Computed values

compound & symmetry & system & theory & remark & m$_{e}$* [m0] \\
\hline
Li2Ce2O2TeSe & P4mm & - & r²SCAN & - & 3.30 \\
orthorhombic Cd$_{3}$GeS$_{3}$Te & Amm2, No. 38 & ε$_{biax}$ = -3% in the (001) plane & HSE & - & 0.37 \\
trigonal RhC$_{6}$N$_{6}$H$_{3}$ & P$\bar{3}$1m, No. 162 & ε$_{biax}$ = +1.2% in the (0001) plane & rVV10 & doubtful: it relaxed to a cell whose proportions differ from the given one's by over 8% & 2.06 \\
tetragonal BaZrN$_{2}$ & P4/nmm, No. 129 & - & GGA-PBEsol & - & 0.26 \\
TaS2Br & Cmcm & - & r²SCAN+rVV10 & - & 0.74 \\
monoclinic Hf$_{2}$ZrSe$_{4}$S$_{2}$ & Cm, No. 8 & - & optB88-vdW & - & 0.54 \\
Li2CeCoH8 & P-3m1 & - & r²SCAN & - & 0.79 \\
tetragonal KSrAs & P4/nmm, No. 129 & constrained to the KSrSb lattice & AM05 & - & 0.18 \\
trigonal Ba$_{3}$SrTaNbO$_{9}$ & P3m1, No. 156 & - & r²SCAN+D3(BJ)-ATM & - & 0.91 \\
triclinic Ag(PF$_{6}$)$_{2}$ & P$\bar{1}$, No. 2 & - & r²SCAN+rVV10 & - & 31.00 \\
monoclinic Na$_{3}$Sc$_{2}$NpS$_{6}$ & C2/m, No. 12 & - & r²SCAN & - & 0.83 \\
rhombohedral Na$_{2}$TlHoI$_{6}$ & R3, No. 146 & - & r²SCAN+rVV10 & - & 1.20 \\